According to r2SCAN+rVV10, triclinic C13H14N4O4 in No. 2 has an energy above hull of 256 meV/atom, a cohesive energy of 4.89 eV/atom and a density of 1.53 g/cm³. According to r2SCAN+rVV10, C13H14N2O3S in P-1 has an energy above hull of 196 meV/atom, a cohesive energy of 4.89 eV/atom and a density of 1.50 g/cm³. According to DFT (r2SCAN), orthorhombic NbCuO3 in No. 62 has an energy above hull of 97 meV/atom, a cohesive energy of 5.85 eV/atom and a density of 6.04 g/cm³. According to r2SCAN+U, monoclinic NpSr2K2O6 in No. 12 has an energy above hull of 25 meV/atom and a density of 4.66 g/cm³. According to r2SCAN+rVV10, rhombohedral AcTlI in No. 166 has an energy above hull of 0.0 meV/atom, a cohesive energy of 3.66 eV/atom, a density of 7.80 g/cm³ and a formation energy with spin-orbit coupling of -1.136 eV/atom. According to r2SCAN+U, SmMnO3 in Pnma (remark: 4f levels left out) has an energy above hull of 0.0 meV/atom, a density of 7.12 g/cm³ and a net moment without 4f moments of 4 μB per formula unit. At the r2SCAN+U level, kagome-staircase V2Ni3O8 shows an energy above hull of 0.0 meV/atom and a density of 4.85 g/cm³. Experimentally, it has a density of 4.86 g/cm³ (powder, X-ray density, X-ray and neutron diffraction). According to DFT (r2SCAN), monoclinic EuRbTe2O8 in No. 15 has an energy above hull of 0.0 meV/atom, a cohesive energy of 4.22 eV/atom, a density of 6.27 g/cm³ and a formation energy with spin-orbit coupling of -1.699 eV/atom.